Calculated properties

At the r²SCAN+D3(BJ) level, C₈H₈Fe₂N₈O₄S₂ in P1̄ (under 0.5 GPa) (remark: doubtful: a label or description may not fit the structure that was computed) shows a min. S–1NN distance of 1.353 angstrom and a maximum first-shell bond length around sulfur of 1.353 angstrom.

At the r²SCAN+D3(BJ) level, PtSnS₂Se₂ in C2/m shows a min. S–1NN distance of 2.413 angstrom and a maximum first-shell bond length around sulfur of 2.566 angstrom.